DFT results

Ca2SnS (R-3m) was studied in r²SCAN+rVV10, where its fraction of incident sunlight absorbed by an opaque specimen equals 51 %, its width of the hyperbolic frequency range equals 0.91 eV and its average interband ε₂ between 800 and 2500 nm equals 2.6. Within r²SCAN+rVV10, Lu$_{6}$MoSb$_{2}$ (P$\bar{6}$2m, No. 189) is found to have a fraction of incident sunlight absorbed by an opaque specimen of 49 %, a T$_{vis}$ of a 10 nm film of 24 %, a width of the hyperbolic frequency range of 0.00 eV and an average interband ε₂ between 800 and 2500 nm of 29. SrPdZrTe$_{3}$ (P2$_{1}$/m, No. 11) was studied in r²SCAN+rVV10, where its fraction of incident sunlight absorbed by an opaque specimen equals 64 %, its T$_{vis}$ of a 10 nm film equals 39 %, its width of the hyperbolic frequency range equals 0.00 eV and its average interband ε₂ between 800 and 2500 nm equals 3.9.